## magnesium platinum antimonide (MgPt5Sb) in P4/mmm
r2SCAN meta-GGA results
formation energy: -0.54 eV per atom

## intermetallic LiPdGa in P-3m1
r2SCAN meta-GGA results
formation energy: -0.62 eV per atom

## intermetallic Ti2Ta3Al3 in Pmmm
r2SCAN meta-GGA results
formation energy: -0.28 eV per atom

## rubidium magnesium zinc phosphide (RbMg2Zn2P3) in R-3m
r2SCAN meta-GGA results
formation energy: -0.56 eV per atom

## SrCaZrPbO6 in R3
r2SCAN meta-GGA results
formation energy: -2.75 eV per atom

## NaRb2TlI6 in R-3
DFT (PBEsol) results
formation energy: -1.11 eV per atom

## strontium calcium fluoride (Sr2CaF6) in P-3m1
r2SCAN+rVV10 results
formation energy: -4.27 eV per atom

## monoclinic zinc diphosphide
r2SCAN+rVV10 results
formation energy: -0.31 eV per atom
observed: ZnP2 (phase not stated): formation enthalpy = -101.7 kJ/mol (298 K, relative to white phosphorus)

## K3NaO2 in P-3m1
optB86b-vdW results
remark: doubtful: it includes the strain energy of another functional's geometry
formation energy: -1.13 eV per atom

## intermetallic IrGa2 in Pnma
r2SCAN meta-GGA results
formation energy: -0.48 eV per atom

## Ga4NP2As in R3m
HSE06 hybrid DFT results
formation energy: -0.28 eV per atom

## MgGa2GeN4 in I-42m
r2SCAN meta-GGA results
formation energy: -0.67 eV per atom

## calcium aluminum phosphide (CaAl2P2) in P63/mmc
r2SCAN meta-GGA results
formation energy: -0.89 eV per atom

## C4H5CoN9 in P21/c
r2SCAN+rVV10 results
formation energy: 0.13 eV per atom

## thallium vanadium nitride (TlVN2) in Fd-3m
PET-MAD-S 1.6 (machine-learned potential) results
formation energy: -0.48 eV per atom

## scandium indium selenide (ScInSe2) in R3m
HSE06 hybrid DFT results
remark: doubtful: it includes the strain energy of another functional's geometry
formation energy: -1.33 eV per atom